formula	symmetry	functional	result
TaNbN2	Imm2	SCAN	volume of the unit cell (8 atoms) 86.85 Å³; volume per atom 10.86 Å³
smithsonite (zinc(II) carbonate)	R-3c	PBE+D3(BJ)	unit cell volume (hexagonal axes, 30 atoms) 286.8 Å³; volume per atom 9.559 Å³